When orthorhombic VMnNiPt (Pmmm) is calculated with r2SCAN+SOC, the V orbital moment for magnetization along the c axis is -0.016 Bohr magnetons and the Pt orbital moment for magnetization along the c axis is 0.041 Bohr magnetons.